Computed values

Within PBEsol, orthorhombic In3GaAs3Sb in Amm2 is found to have a volume of the unit cell of 453.9 Å³, a number of atoms in the cell of 16 and a volume per atom of 28.37 Å³.

orthorhombic MgHg4STe4 in Imm2 was studied in SOGGA, where its unit-cell volume equals 632.7 Å³ and its number of formula units Z equals 2.

CsEu2Nb3O10 in P4/mmm was studied in r²SCAN, where its unit cell volume equals 238.7 Å³, its number of formula units Z equals 1 and its volume per atom equals 14.92 Å³.

Within r²SCAN, tetragonal BaTc2P2 in I4/mmm is found to have a unit cell volume of 204.2 Å³ and a number of formula units Z of 2.

Within r²SCAN, hexagonal ScTiTaMoC4 in P63mc is found to have a unit cell volume of 174.6 Å³ and a number of formula units Z of 2.

trigonal In2CrO6 in P-31m was studied in MACE-MPA-0+D3(BJ) (machine-learned potential), where its volume of the conventional unit cell (Z = 1) equals 106.9 Å³ and its volume per atom equals 11.88 Å³.

tetragonal Ba4CaSc3Sb4 in I-42m was studied in PBEsol, where its conventional cell volume equals 781.2 Å³ and its number of atoms in the cell equals 24.

titanium tin carbide MAX phase in P63/mmc was studied in BLYP, where its conventional cell volume (8 atoms) equals 125.8 Å³ and its volume per atom equals 15.72 Å³.